DFT results

monoclinic Ag3PdF7 (space group Cm, No. 8) by HSE06 => optical dielectric constant 4.14, refractive index (RI) 2.04, birefringence Δn 0.394, electronic zero-frequency reflectivity R(0) 0.116, clamped-ion polarisability 18.8 Å³ per formula unit